Simulation summary

DFT-r2SCAN predicts that orthorhombic Fe₃Se₅S (space group #31) has a total magnetic moment of 0.00 μB/formula unit.
DFT-r2SCAN gives monoclinic GeN (space group #12) a total magnetic moment of 0.00 μB/formula unit.
DFT-r2SCAN gives cubic PdWTi₂ (space group #225) a total magnetic moment of 0.00 μB/formula unit.
PBEsol+SOC predicts that cubic SnU (space group #221) (remark: another spin order may be lower) has a total magnetic moment of 2.87 μB/formula unit.